Calculated properties

Task: estimate the PBEsol result for CuPt2Zn in Fm-3m.
Answer: resistivity of a square wire of width 8 nm at 300 K, including spin-orbit coupling 28.8 μΩ·cm